DFT results

According to DFT (PBE), monoclinic Al2 B1 N4 Sc1 (space group Pm, No. 6) has an average of the 4 shortest interatomic distances from the B site of 1.719 Å.